DFT results

1. Si3C2Ge (Imm2): MS1 near-Fermi-level density of states (DOS, window half-width ≈ 0.2 eV) 0.127 states/eV per atom
2. PbSe₂Sn, two-dimensional structure, 180°-twisted bilayer with Pb directly above non-interfacial Se: rVV10 near-Fermi-level density of states (DOS, window half-width ≈ 0.2 eV) 0.360 states/eV per atom, adhesion energy between the two layers 0.675 J/m2
3. Fe4CoAl2 (R-3m), at 6 GPa: DFT-PBEsol (remark: doubtful: the average over energy may be far from the value at the Fermi level itself, and can even change the other way) near-Fermi-level density of states (DOS, window half-width ≈ 0.2 eV) 0.829 states/eV per atom
4. RuFeIrSi (F-43m): DFT-PBEsol near-Fermi-level density of states (DOS, window half-width ≈ 0.2 eV) 0.692 states/eV per atom, ⟨v_F⟩ 2.715 10⁵ m/s, spin polarization near the Fermi level -53.66 %, polycrystalline shear modulus in the Voigt-Reuss-Hill approximation 108.0 GPa, Hill Young's modulus E_H 286.4 GPa, c11 399.2 GPa
5. tetragonal GaPdRhTi (I4̄m2): DFT-r2SCAN near-Fermi-level density of states (DOS, window half-width ≈ 0.2 eV) 0.362 states/eV per atom, ⟨v_F⟩ 2.533 10⁵ m/s, directionally averaged bare plasma frequency 2.018 eV, ħω_p,ab 1.560 eV, free-carrier plasma energy in the c direction 2.712 eV, ρ_0λ averaged over transport directions 43.31 10⁻¹⁶ Ω m²
6. Zr4MnRh3 (P4/mmm), (110) surface, 4.6 Å film: DFT-HSE06 (remark: doubtful) near-Fermi-level density of states (DOS, window half-width ≈ 0.2 eV) 0.668 states/eV per atom
7. IrCu2 (P-3m1), (0001) surface, 18.8 Å film: DFT-PBEsol near-Fermi-level density of states (DOS, window half-width ≈ 0.2 eV) 0.708 states/eV per atom
8. rhombohedral Al₃IrMg₂ (R3̄m): PBEsol+SOC near-Fermi-level density of states (DOS, window half-width ≈ 0.2 eV) 0.348 states/eV per atom
9. rocksalt lanthanum phosphide: DFT (LDA) near-Fermi-level density of states (DOS, window half-width ≈ 0.2 eV) 0.139 states/eV per atom
10. V3Mo5 (P4/mmm), at 12 GPa: DFT-r2SCAN (remark: doubtful: the average over energy may be far from the value at the Fermi level itself, and can even change the other way) near-Fermi-level density of states (DOS, window half-width ≈ 0.2 eV) 0.519 states/eV per atom
11. WMoIrCo (Pmmm): HISS near-Fermi-level density of states (DOS, window half-width ≈ 0.2 eV) 0.344 states/eV per atom, ⟨v_F⟩ 8.476 10⁵ m/s
12. Ga₃RhSc₄, (110)-oriented film, thickness ~9 Å, In replacing the outermost Ga atoms: DFT-HSE06 near-Fermi-level density of states (DOS, window half-width ≈ 0.2 eV) 0.515 states/eV per atom
13. ZrTiN2 (C2/m): DFT-PBEsol near-Fermi-level density of states (DOS, window half-width ≈ 0.2 eV) 0.396 states/eV per atom
14. TiRuO3 (R-3m): v2-sregTM near-Fermi-level density of states (DOS, window half-width ≈ 0.2 eV) 0.533 states/eV per atom, largest local magnetic moment (spin contribution) 0.000 Bohr magnetons
15. Heusler Co₂GeTi: DFT (LDA) near-Fermi-level density of states (DOS, window half-width ≈ 0.2 eV) 0.904 states/eV per atom, ⟨v_F⟩ 1.869 10⁵ m/s, spin polarization near the Fermi level -16.27 %, largest local magnetic moment (spin contribution) 0.712 Bohr magnetons
16. (111)-oriented cubic BRh₆Ti₂ surface (Fm3̄m), 4.5 Å thick layer: r2SCAN+rVV10 near-Fermi-level density of states (DOS, window half-width ≈ 0.2 eV) 1.254 states/eV per atom
17. tetragonal NdPb₂Pd₂ (I4/mmm): PBEsol+SOC (remark: not the ground state; doubtful: the cells may be in different spin or electronic states, so their differences needn't come from the stated change) near-Fermi-level density of states (DOS, window half-width ≈ 0.2 eV) 3.070 states/eV per atom, magnitude of the largest atomic orbital magnetic moment 4.486 Bohr magnetons
18. InP (I4/m), at 2 GPa: DFT-PBEsol (remark: doubtful) near-Fermi-level density of states (DOS, window half-width ≈ 0.2 eV) 0.385 states/eV per atom
19. (100)-oriented tetragonal Ru₂Si₂Yb surface (I4/mmm), 8.3 Å thick layer: DFT-HSE06 near-Fermi-level density of states (DOS, window half-width ≈ 0.2 eV) 0.305 states/eV per atom
20. Cr2NiGe (P4/mmm): DFT-PBEsol near-Fermi-level density of states (DOS, window half-width ≈ 0.2 eV) 0.857 states/eV per atom, ⟨v_F⟩ 3.047 10⁵ m/s
21. GdPt3Ge (P4mm): DFT-HSE06 near-Fermi-level density of states (DOS, window half-width ≈ 0.2 eV) 0.332 states/eV per atom, spin polarization near the Fermi level -0.40 %, polycrystalline shear modulus in the Voigt-Reuss-Hill approximation 58.24 GPa, Hill Young's modulus E_H 152.7 GPa, c11 214.2 GPa, c12 100.9 GPa
22. orthorhombic B₂Mn₂Rh (Cmmm), +3% [010]/[001] shear strain: DFT (LDA) near-Fermi-level density of states (DOS, window half-width ≈ 0.2 eV) 0.934 states/eV per atom, spin polarization near the Fermi level 6.74 %, largest local magnetic moment (spin contribution) 2.153 Bohr magnetons
23. trigonal NbSSe₅Ti₂ (P3m1), (0001) biaxial strain, ε = +3%: vdW-DF-cx near-Fermi-level density of states (DOS, window half-width ≈ 0.2 eV) 0.519 states/eV per atom
24. hexagonal CoGeTi (P6₃/mmc): DFT-HSE06 (remark: doubtful: a missing or small moment may come from starting with too little spin, or none) near-Fermi-level density of states (DOS, window half-width ≈ 0.2 eV) 0.463 states/eV per atom